First-principles data

| compound | system | functional | ZPL energy for electron capture by the +3 charge state [eV] | dFC (electron capture, initial charge state +3) [eV] | average phonon energy for electron capture in charge state +3 [meV] | S (Huang–Rhys, lower bound) for e⁻ capture at q = +3 | classical electron capture barrier for charge state +3 [eV] | peak emission energy Eem for electron capture at charge +3 (if radiative) [eV] |
|---|---|---|---|---|---|---|---|---|
| tetragonal MoMgSr2O6 | manganese substitutional on magnesium (Mn_Mg) | r2SCAN with HSE06 band edges | 2.67 | 0.49 | 59 | 8.3 | 2.43 | 2.18 |